Calculated properties

Q: What does r2SCAN with spin–orbit coupling give for mobile holes (h⁺) in BaCuP (P63/mmc) (remark: The undoped crystal's own electrons and holes change the coefficient by 10 μV/K or more up to 10²⁰ per cm³ at 300 K, up to 10²¹ at 600 K and up to 10²¹ at 900 K, and the second set's often at heavier doping and lower temperature too. Those values, of which some even have their sign reversed, hang on the overlap, and on giving electrons and holes the same relaxation time. r2SCAN can close a real gap. HSE06 gives these bands no gap)?
A: The Seebeck coefficient α for a doping density of 1e+19/cm³ at 900 K is 2 uV/K, the Seebeck coefficient α for a doping density of 1e+20/cm³ at 900 K is 8 uV/K and the Seebeck coefficient α for a doping density of 1e+21/cm³ at 900 K is 50 uV/K.

Q: What does r2SCAN give for Mn2CoPd (P4/mmm)?
A: The N_3d(E_F) of Mn in states/(eV·Mn atom) is 0.19, the N_3d(E_F) of Co in states/(eV·Co atom) is 0.29 and the N_4d(E_F) of Pd in states/(eV·Pd atom) is 0.12.

Task: estimate the r2SCAN result for Y4CuSb4 (Pnma) (without spin polarization).
Answer: formation energy from the elements -1.19 eV atom⁻¹

Task: estimate the HSE12s result for TiNi6Ga (P4/mmm) (+5.4% shear strain between [100] and [001]).
Answer: theoretical energy gap 0.00 eV

Task: estimate the r2SCAN result for Ta3VGe2C2 (P3m1) (remark: metallic, and in good metals electrons carry most of the heat).
Answer: B/G 1.99, longitudinal wave speed c_L 5.53 km s⁻¹, transverse acoustic velocity 3.04 km s⁻¹, average sound velocity 3.38 km s⁻¹, Debye temp. 422 K and minimum lattice thermal conductivity 1.1 W m⁻¹ K⁻¹

Task: estimate the r2SCAN+rVV10 result for AlGeSe3 (R-3).
Answer: average surface energy of the equilibrium crystal shape 0.29 J m⁻², surface area fraction of the dominant form on the equilibrium crystal shape 56 %, flatness of the Wulff construction 3.16, elongation of the equilibrium morphology 1, ECS sphericity 0.75 and 5 nm particle formation energy -0.561 eV atom⁻¹

Task: estimate the r2SCAN result for Pt5ZnAs (P4/mmm).
Answer: formation energy from the elements -0.35 eV atom⁻¹

Task: estimate the r2SCAN result for Hf2Ni3PdAl2 (P3m1).
Answer: minimum Ni–Al interatomic distance 2.44 Å, minimum Pd–Al interatomic distance 2.52 Å and minimum Hf–Ni interatomic distance 2.62 Å